Simulation summary

ThMgH6 (thorium magnesium hydride) (R-3m, rhombohedral), temperature: 600, doping: 21 by a constant relaxation time in r2SCAN with spin-orbit coupling → S (n-type, 10²¹ cm⁻³, 600 K, constant τ) -127 uV/K, p-type Seebeck coefficient S (CRTA, p = 10²¹ cm⁻³, T = 600 K) 211 uV/K